DFT results

DFT-r2SCAN predicts that Ra4SrH10 [R-3m, rhombohedral] has a mean Bader atomic volume of radium of 33.8 Å3, a mean Bader atomic volume of strontium of 21.6 Å3 and a mean Bader atomic volume of hydrogen of 16.7 Å3.